{"compound": "W3Al8", "space_group": "C2/m", "method": "r²SCAN", "shear modulus [GPa]": 121, "modulus of elasticity [GPa]": 290, "lateral contraction ratio ν": 0.20, "mass density [g/cm³]": 7.77, "bulk modulus [GPa]": 163, "A^U": 0.26}
{"compound": "Rb3Pr2PmO6", "space_group": "C2/m", "method": "r²SCAN", "me* at 4° from [10−1] [mₑ]": 0.63, "electron effective mass perpendicular to that direction [mₑ]": 0.62}
{"compound": "Sr2ZnGaN", "space_group": "P21/m", "method": "r²SCAN", "elastic stiffness constant C11 [GPa]": 73.9, "elastic stiffness constant C12 [GPa]": 32.6, "elastic stiffness constant C13 [GPa]": 29.6, "elastic stiffness constant C22 [GPa]": 73.7, "elastic stiffness constant C23 [GPa]": 29.1, "elastic stiffness constant C33 [GPa]": 63.8}
{"compound": "Bi12SiO20(100)", "space_group": "I23", "system": "terminated by 2 O over 4 Bi, from the bulk band edges", "method": "HSE06", "surface IP [eV]": 6.0}
{"compound": "Y2Ni3IrSi4", "space_group": "P-4m2", "method": "r²SCAN", "calculated energy gap including spin-orbit interaction [eV]": 0.00}
{"compound": "HgCd7Te8", "space_group": "F-43m", "system": "Li(Hg)", "method": "HSE06", "acceptor level (0/-1) above Ev [eV]": 0.06, "acceptor level (0/-1) below Ec [eV]": 1.22}
{"compound": "PtNi5", "space_group": "P-6m2", "system": "+1.5% biaxial strain in the (0001) plane", "method": "PBEsol", "magnetic moment [μ_B/atom]": 0.6}
{"compound": "TaMo4", "space_group": "I4/m", "system": "(001) biaxial strain, ε = +3.6%", "method": "OFR2", "average volume per atom [A^3/atom]": 17}
{"compound": "Zr2TiPd4Sb4", "space_group": "I-42m", "system": "holes in the valence band", "method": "HSE06 + spin-orbit coupling", "S (900 K, doping 1e+18 cm⁻³) [uV/K]": 191, "S (900 K, doping 1e+19 cm⁻³) [uV/K]": 464, "S (900 K, doping 1e+20 cm⁻³) [uV/K]": 296, "S (900 K, doping 1e+21 cm⁻³) [uV/K]": 134}
{"compound": "Mg3VRh4", "space_group": "P4/mmm", "system": "(110) surface, 4.3 Å film", "method": "r²SCAN", "electron work function [eV]": 3.9}
{"compound": "NiGeWO6", "space_group": "P321", "method": "r²SCAN+U", "remark": "the magnetic order is undecided", "magnetic moment [μ_B/atom]": 0.1}
{"compound": "CsAmNb2O7", "space_group": "Pmc21", "method": "r²SCAN shifted to the HSE06 gap", "n(0)": 2.03, "optical permittivity ε_opt": 4.14, "RI at 589 nm": 2.10, "long-wavelength refractive-index anisotropy": 0.028, "birefringence at a wavelength of 589 nm": 0.050, "energy at which direct absorption first reaches 1 per micrometre [eV]": 2.70}
{"compound": "Hf2TaAu", "space_group": "P4/mmm", "method": "r²SCAN", "calculated energy gap including spin-orbit interaction [eV]": 0.00}
{"compound": "CaPt5P2", "space_group": "Immm", "method": "r²SCAN", "N(EF) including spin-orbit coupling [per eV per atom]": 0.46, "cohesive energy with SOC [eV atom⁻¹]": 5.00}
{"compound": "CoPt", "space_group": "C2/m", "method": "r²SCAN", "magnetic moment [μ_B/atom]": 1.2, "experiment": "CoPt (CuAu type, P4/mmm): saturation moment per atom = 1 μB (0 K, ordered state)"}
{"compound": "Zn5TeSe4", "space_group": "I-4m2", "method": "r²SCAN + spin-orbit coupling", "undoped Seebeck coefficient α at 900 K (scattering rate ∝ DOS) [uV/K]": -774}
{"compound": "CuNbS3", "space_group": "Pnma", "system": "conduction electrons", "method": "HSE06 + spin-orbit coupling", "S (900 K, doping 1e+18 cm⁻³) [uV/K]": -200, "S (900 K, doping 1e+19 cm⁻³) [uV/K]": -540, "S (900 K, doping 1e+20 cm⁻³) [uV/K]": -358, "S (900 K, doping 1e+21 cm⁻³) [uV/K]": -163}
{"compound": "Ca3Sn2N2", "space_group": "P21/m", "method": "r²SCAN", "CIE L*": 66, "CIELAB a* (+ red, − green)": 0.00, "CIELAB yellow-blue coordinate b*": 3, "metric chroma C*ab": 3}
{"compound": "diamond cubic Si", "space_group": "Fd-3m", "system": "Sr(Si)", "method": "r²SCAN with HSE06 band edges", "unpaired electron count at charge +1": 1, "unpaired electron count at charge 0": 0.00, "unpaired electron count at charge -1": 1}
{"compound": "LiCuSiS3", "space_group": "Cc", "method": "HSE06", "calculated band gap Eg [eV]": 3.0}
{"compound": "L21 Pd2ZrSn", "method": "r²SCAN", "unscreened Drude plasma frequency ħω_p [eV]": 4.21, "energy of the lowest plasmon mode [eV]": 14.22, "solar absorptivity of the opaque material [%]": 52, "VLT (10 nm film) [%]": 31, "average interband contribution to Im(ε) in the 800–2500 nm range": 18}
{"compound": "C4Cl3CoO4Si", "space_group": "R3", "system": "pressurized to 1.5 GPa", "method": "r²SCAN+D3(BJ)", "effective mass of electrons [mₑ]": 6.55}
{"compound": "NiRhF6", "space_group": "R-3", "method": "r²SCAN+U", "B0 [GPa]": 45}
{"compound": "Hg2(AsO4)F", "space_group": "C2/c", "system": "H(i), Δμ from equilibrium with the host's decomposition products", "method": "r²SCAN with HSE06 band edges", "formation energy in the +1 charge state with the Fermi level at the valence band maximum [eV]": -1.18, "formation energy in the 0 charge state with the Fermi level at the valence band maximum [eV]": 1.00}
{"compound": "WRh(100)", "space_group": "Pmma", "system": "film thickness 6.6 Å", "method": "PBEsol", "surface energy per unit area [J m⁻²]": 2.9}
{"compound": "Y2Pt8P", "space_group": "Cm", "system": "neutral N(i), calculated in a cell of 33 atoms", "method": "HISS", "density of states within about 0.4 eV of the Fermi energy [states/eV per atom]": 0.319}
{"compound": "Cs4YAc3O8", "space_group": "R-3m", "method": "r²SCAN", "average volume per atom [A^3/atom]": 22}
{"compound": "Rb3LuCl6", "space_group": "R-3", "method": "r²SCAN+rVV10", "energy separation between the two highest valence bands [eV]": 0.00}
{"compound": "chalcopyrite LiInTe2(110)", "space_group": "I-42d", "method": "r²SCAN", "surface energy per unit area [J m⁻²]": 0.3}
{"compound": "Sr3HfTi2O9", "space_group": "P-3m1", "method": "r²SCAN", "ΔE_hull [meV atom⁻¹]": 18, "energy of cohesion [eV atom⁻¹]": 6.61, "mass density [g/cm³]": 6.00, "formation energy with SOC [eV atom⁻¹]": -3.501}
{"compound": "C10H11N3OS", "space_group": "P-1", "method": "r²SCAN+rVV10", "hole eff. mass (14° from bc-plane normal) [mₑ]": 11, "mh at 14° to [001] [mₑ]": 28, "effective mass of holes at 21° to the ac-plane normal [mₑ]": 35}
{"compound": "Ag2AlInO4", "space_group": "P2/m", "method": "HSE06", "calculated band gap Eg [eV]": 2.1}